double perovskite K₂NaAlH₆ by r2SCAN shifted to the HSE06 gap → direct absorption edge (α = 10 μm⁻¹) 6.09 eV, direct absorption coefficient at 589 nm 0.00 per μm, photovoltaic efficiency limit of a 0.5 μm film from direct optical transitions 0.0 %
F6 Fr2 K1 Mo1 (Fm-3m) by r2SCAN+U shifted to the HSE06 gap → direct absorption edge (α = 10 μm⁻¹) 8.11 eV, direct absorption coefficient at 589 nm 0.00 per μm, photovoltaic efficiency limit of a 0.5 μm film from direct optical transitions 0.0 %